Calculated properties

ScMg2Sb in P4/mmm by r2SCAN (remark: metallic, and in good metals electrons carry most of the heat) → electronic thermal conductivity LσT at 300 K (Wiedemann–Franz) 40 W/m-K, B/G ratio 1.65, longitudinal sound velocity v_L 5.00 km/s, transverse speed of sound 2.90 km/s, average acoustic velocity 3.21 km/s, T_Debye 343 K, minimal lattice thermal conductivity (k_min) 0.77 W/m-K
CrBe2Ac3O8 in P-3m1, no. 164 by r2SCAN+U shifted to the HSE06 gap → long-wavelength refractive index 2.00, ε_inf 4.01, refractive index n (λ = 589 nm) 2.03, long-wavelength birefringence 0.046, refractive-index anisotropy at 589 nm 0.048, Abbe coefficient 48
Ni3MnSr2Ge4 in P-4m2, no. 115 by r2SCAN + spin-orbit coupling → spin magnetization μ₀M 0.21 T
MgHg in Pm-3m by r2SCAN → wavelength of the dip in R(λ) 430 nm, R at the reflectance dip 59 %
AlInCdTeSe3 in P1, no. 1 by HSE06 → theoretical energy gap 2.13 eV
FeZnP2O7 in P-1, no. 2, at 600 kelvin by r2SCAN+U → median mean free path Λ of thermal energy carriers 2.9 nm, median speed of heat-carrying phonons 2.8 km/s, κ-weighted median phonon relaxation time 1.1 ps
GeTe2 in C2/c, no. 15 by r2SCAN+rVV10 → Ge 4s contribution to N(E_F) in states per eV per Ge atom 0.018, Ge 4p contribution to N(E_F) in states per eV per Ge atom 0.007, Te 5s contribution to N(E_F) in states per eV per Te atom 0.001, Te 5p contribution to N(E_F) in states per eV per Te atom 0.11
Pb2TlLiBr6 in R3, no. 146 by r2SCAN + spin-orbit coupling → valence-band spin splitting 24 meV, spin-splitting parameter α of the valence band 0.34 eV Å, CB spin splitting 230 meV, linear spin-splitting coefficient of the conduction band 1.3 eV Å